Crystal; Space group; Functional; Result
CaLaZnGe; No. 216; r2SCAN; "mean Bader charge (Ca) 1.32 e; mean Bader charge (La) 1.28 e; mean Bader charge (Zn) -0.90 e; mean Bader charge (Ge) -1.70 e"
Fe2(SO4)3; R-3; r2SCAN+U; "mean Bader charge (Fe) 2.10 e; mean Bader charge (S) 4.15 e; mean Bader charge (O) -1.39 e"
SrBeI₄; No. 11; r2SCAN+rVV10; "mean Bader charge (Sr) 1.56 e; mean Bader charge (Be) 1.62 e; mean Bader charge (I) -0.79 e"
Hf₉Re₄Si; No. 194; r2SCAN; "mean Bader charge (Hf) 1.03 e; mean Bader charge (Re) -1.76 e; mean Bader charge (Si) -2.27 e"
NiRhAs₆; No. 12; r2SCAN; "mean Bader charge (Ni) 0.13 e; mean Bader charge (Rh) -0.13 e; mean Bader charge (As) 0.00 e"
Ba₂AgTeO₆; No. 87; r2SCAN; "mean Bader charge (Ag) 1.05 e; mean Bader charge (Ba) 1.61 e; mean Bader charge (Te) 3.34 e; mean Bader charge (O) -1.27 e"
yellow-phase CsSnI₃; -; r2SCAN+rVV10; "mean Bader charge (Cs) 0.82 e; mean Bader charge (Sn) 0.98 e; mean Bader charge (I) -0.60 e"
BaCa₁₀Mg₂; No. 69; r2SCAN; "mean Bader charge (Ba) 1.02 e; mean Bader charge (Mg) -2.05 e"
Sc₄As₃Se; No. 65; r2SCAN; "mean Bader charge (Sc) 1.67 e; mean Bader charge (As) -1.75 e; mean Bader charge (Se) -1.43 e"
Mn₂VS₆; No. 12; r2SCAN+rVV10; "mean Bader charge (Mn) 1.30 e; mean Bader charge (V) 1.59 e; mean Bader charge (S) -0.70 e"
VRuRhZn; No. 216; r2SCAN; "mean Bader charge (V) 1.24 e; mean Bader charge (Ru) -0.69 e; mean Bader charge (Rh) -0.85 e; mean Bader charge (Zn) 0.29 e"
PdCuZnIn; No. 216; r2SCAN; "mean Bader charge (Pd) -0.71 e; mean Bader charge (Cu) -0.10 e; mean Bader charge (Zn) 0.32 e; mean Bader charge (In) 0.49 e"
EuPdGe₃; No. 107; r2SCAN; "mean Bader charge (Eu) 1.39 e; mean Bader charge (Pd) -0.79 e; mean Bader charge (Ge) -0.20 e"
BaPdZn₂; No. 63; r2SCAN; "mean Bader charge (Ba) 1.18 e; mean Bader charge (Pd) -0.95 e; mean Bader charge (Zn) -0.11 e"
CaBi(BF₄)F₆; No. 14; r2SCAN; "mean Bader charge (Ca) 1.76 e; mean Bader charge (Bi) 3.04 e; mean Bader charge (B) 2.53 e; mean Bader charge (F) -0.73 e"
Na3Bi; P-3c1; r2SCAN+rVV10; "mean Bader charge (Na) 0.77 e; mean Bader charge (Bi) -2.31 e"
Sc3MgPd2; P4/mmm; r2SCAN; "mean Bader charge (Sc) 1.42 e; mean Bader charge (Pd) -2.01 e"
Sc₂Mg₂Ag₂AuZn; No. 115; r2SCAN; "mean Bader charge (Sc) 1.55 e; mean Bader charge (Mg) 1.55 e; mean Bader charge (Ag) -1.44 e; mean Bader charge (Au) -1.97 e; mean Bader charge (Zn) -1.33 e"
Cs₆CaCl₈; No. 148; r2SCAN+rVV10; "mean Bader charge (Cs) 0.85 e; mean Bader charge (Ca) 1.60 e; mean Bader charge (Cl) -0.84 e"
CoSCl; C2/m; r2SCAN+rVV10; "mean Bader charge (Co) 0.88 e; mean Bader charge (S) -0.37 e; mean Bader charge (Cl) -0.50 e"
YIrB4; Cmmm; r2SCAN; "mean Bader charge (Y) 1.82 e; mean Bader charge (Ir) -0.39 e; mean Bader charge (B) -0.36 e"
Sc₄RuRh₃; No. 139; r2SCAN; "mean Bader charge (Sc) 1.55 e; mean Bader charge (Ru) -1.53 e; mean Bader charge (Rh) -1.55 e"
Ba2Fe3B5; C2; r2SCAN; "mean Bader charge (Ba) 1.14 e; mean Bader charge (Fe) 0.32 e; mean Bader charge (B) -0.64 e"
Fr₂LiH₃; No. 63; r2SCAN+rVV10; "mean Bader charge (Fr) 0.75 e; mean Bader charge (Li) 0.87 e; mean Bader charge (H) -0.79 e"
TlNpSnBr6; P-31c; r2SCAN+U; "mean Bader charge (Tl) 0.74 e; mean Bader charge (Np) 1.99 e; mean Bader charge (Sn) 1.21 e; mean Bader charge (Br) -0.66 e"
C₁₄H₁₆Cl₂N₄O₄; No. 15; r2SCAN+rVV10; "mean Bader charge (C) 0.59 e; mean Bader charge (H) 0.22 e; mean Bader charge (O) -1.20 e; mean Bader charge (N) -1.36 e; mean Bader charge (Cl) -0.76 e"
LaNiRhGe₂; No. 119; r2SCAN; "mean Bader charge (La) 1.56 e; mean Bader charge (Ni) -0.17 e; mean Bader charge (Rh) -0.74 e; mean Bader charge (Ge) -0.33 e"
Pt₂RhGa; No. 69; r2SCAN; "mean Bader charge (Pt) -0.44 e; mean Bader charge (Rh) -0.04 e; mean Bader charge (Ga) 0.92 e"
Ca2NiCuN; P4/mmm; r2SCAN; "mean Bader charge (Ca) 1.36 e; mean Bader charge (Ni) -0.05 e; mean Bader charge (Cu) -1.10 e; mean Bader charge (N) -1.56 e"
MnSn₃(PO₄)₄; No. 6; r2SCAN+U; "mean Bader charge (Mn) 1.63 e; mean Bader charge (Sn) 2.33 e; mean Bader charge (P) 3.86 e; mean Bader charge (O) -1.50 e"
SrCa₈; No. 139; r2SCAN; mean Bader charge (Sr) 0.86 e
Ni₂PdTe₂; No. 15; r2SCAN; "mean Bader charge (Ni) 0.13 e; mean Bader charge (Pd) -0.23 e; mean Bader charge (Te) -0.02 e"